1. Mg3Nd in Fm-3m: GGA-PBEsol magnetization M 0.91 Bohr magnetons per atom